Calculations on the Fm-3m NaCl(100)/F-43m InAs(100) heterojunction with r2SCAN+rVV10 with HSE06 band edges yield a valence band offset (NaCl relative to InAs) of -3.25 eV and a conduction band offset (NaCl relative to InAs) of 3.14 eV.

Calculations on Pm-3m Ca3PN(110) on P213 ZrOS(110) with r2SCAN+rVV10 with HSE06 band edges yield a valence band offset (Ca3PN relative to ZrOS) of 2.86 eV and a conduction band offset (Ca3PN relative to ZrOS) of 0.99 eV.

Calculations on the F-43m ZnTe(110)/Cmcm BaPdS2(110) heterojunction with r2SCAN+rVV10 with HSE06 band edges yield a valence band offset (ZnTe relative to BaPdS2) of 0.378 eV and a conduction band offset (ZnTe relative to BaPdS2) of 1.21 eV.

With r2SCAN+rVV10 with HSE06 band edges, we obtain for the Fm-3m PbSe(111)/Pbam Bi2Al4O9(010) heterojunction a valence band offset (PbSe relative to Bi2Al4O9) of 2.81 eV and a conduction band offset (PbSe relative to Bi2Al4O9) of -0.739 eV.

With r2SCAN+rVV10 with HSE06 band edges, we obtain for the P63/mmc Al5C3N(0001)/F-43m GaN(111)A heterojunction a valence band offset (Al5C3N relative to GaN) of 0.981 eV and a conduction band offset (Al5C3N relative to GaN) of 0.278 eV.

With r2SCAN+rVV10 with HSE06 band edges, we obtain for the F-43m ZnS(100)/Pm-3m CsPbBr3(100) heterojunction a valence band offset (ZnS relative to CsPbBr3) of -0.767 eV and a conduction band offset (ZnS relative to CsPbBr3) of 1.61 eV.

With r2SCAN+rVV10 with HSE06 band edges, we obtain for the R-3 La4Ti3O12(0001)/P63/mmc MoSe2(0001) heterojunction a valence band offset (La4Ti3O12 relative to MoSe2) of -1.22 eV and a conduction band offset (La4Ti3O12 relative to MoSe2) of 1.87 eV.

With r2SCAN+rVV10 with HSE06 band edges, we obtain for the Fd-3m Ge(110)/Pm-3m Ca3SnO(110) heterojunction a valence band offset (Ge relative to Ca3SnO) of -0.309 eV and a conduction band offset (Ge relative to Ca3SnO) of 0.122 eV.

Calculations on the P-4m2 AlInP2(112) [zincblende (110)]/P-4m2 AlInAs2(112) [zincblende (110)] heterojunction, fit 2 with HSE06 (remark: not checked against measurements) yield a valence band offset (AlInP2 relative to AlInAs2) of -0.54 eV and a conduction band offset (AlInP2 relative to AlInAs2) of 0.23 eV.

With r2SCAN+rVV10 with HSE06 band edges, we obtain for the P-3m1 La2O3(0001)/Fm-3m SrTe(100) heterojunction a valence band offset (La2O3 relative to SrTe) of -1.98 eV and a conduction band offset (La2O3 relative to SrTe) of 1.09 eV.

With r2SCAN+rVV10 with HSE06 band edges, we obtain for Pnna BiNbO4(010) on P41212 SiO2(101) a valence band offset (BiNbO4 relative to SiO2) of 2.22 eV and a conduction band offset (BiNbO4 relative to SiO2) of -1.20 eV.

Calculations on the F-43m BP(111)A/F-43m SiC(111)B heterojunction, fit 3 with r2SCAN+rVV10 (remark: not checked against measurements) yield a valence band offset (BP relative to SiC) of 1.63 eV and a conduction band offset (BP relative to SiC) of 1.31 eV.

With r2SCAN+rVV10 with HSE06 band edges, we obtain for P42/nmc HfO2(100) on F-43m CuCl(100) a valence band offset (HfO2 relative to CuCl) of -3.45 eV and a conduction band offset (HfO2 relative to CuCl) of 0.49 eV.

Calculations on the Fd-3m Bi2Sn2O7(110)/C2/m SrBi2O4(100) heterojunction with r2SCAN+rVV10 with HSE06 band edges yield a valence band offset (Bi2Sn2O7 relative to SrBi2O4) of -0.63 eV.

With r2SCAN+rVV10 with HSE06 band edges, we obtain for the Fd-3m Si(100)/C2/m As2Te3(001) heterojunction a valence band offset (Si relative to As2Te3) of -0.27 eV and a conduction band offset (Si relative to As2Te3) of 0.18 eV.

Calculations on the F-43m BP(110)/F-43m HoAuSn(110) heterojunction with r2SCAN+rVV10 with HSE06 band edges (remark: 4f levels left out) yield a valence band offset (BP relative to HoAuSn) of -1.25 eV and a conduction band offset (BP relative to HoAuSn) of 0.66 eV.

With r2SCAN+rVV10 with HSE06 band edges, we obtain for the R3c LiNbO3(11-20)/P3121 Te(10-10) heterojunction a valence band offset (LiNbO3 relative to Te) of -3.74 eV and a conduction band offset (LiNbO3 relative to Te) of 0.881 eV.

With r2SCAN+rVV10 with HSE06 band edges, we obtain for I-42d ZnSnSb2(100) on P-4m2 AlGaAs2(001) [zincblende (100)] a valence band offset (ZnSnSb2 relative to AlGaAs2) of 1.07 eV and a conduction band offset (ZnSnSb2 relative to AlGaAs2) of -0.31 eV.

Experiment gives the interface of SrTiO3 with BiFeO3 a valence band offset of 1 eV (BiFeO3's edge is the higher). With r2SCAN+rVV10 with HSE06 band edges, we obtain for the Pm-3m SrTiO3(110)/R3c BiFeO3(11-20) heterojunction a valence band offset (SrTiO3 relative to BiFeO3) of -0.358 eV and a conduction band offset (SrTiO3 relative to BiFeO3) of -0.402 eV.

With r2SCAN+rVV10 with HSE06 band edges, we obtain for the I-42d ZnSnAs2(100)/F-43m ZnSe(100) heterojunction, fit 2 (remark: not checked against measurements) a valence band offset (ZnSnAs2 relative to ZnSe) of 1.34 eV and a conduction band offset (ZnSnAs2 relative to ZnSe) of -0.35 eV.

Calculations on P41212 SiO2(101) on Pmc21 AlGaN2(100) [wurtzite (11-20)], fit 2 with r2SCAN+rVV10 with HSE06 band edges yield a valence band offset (SiO2 relative to AlGaN2) of -1.75 eV and a conduction band offset (SiO2 relative to AlGaN2) of 1.42 eV.

With r2SCAN+rVV10 with HSE06 band edges, we obtain for the Fm-3m RbI(100)/Pm-3m RbAu(100) heterojunction a valence band offset (RbI relative to RbAu) of -2.54 eV and a conduction band offset (RbI relative to RbAu) of 1.89 eV.

Calculations on the F-43m BeTe(110)/I4/mmm Ba2PbO4(001) heterojunction with r2SCAN+rVV10 with HSE06 band edges yield a valence band offset (BeTe relative to Ba2PbO4) of 1.51 eV and a conduction band offset (BeTe relative to Ba2PbO4) of 1.49 eV.

Calculations on the Fm-3m ZrO2(110)/F-43m CdS(110) heterojunction with r2SCAN+rVV10 with HSE06 band edges yield a valence band offset (ZrO2 relative to CdS) of -1.33 eV and a conduction band offset (ZrO2 relative to CdS) of 1.56 eV.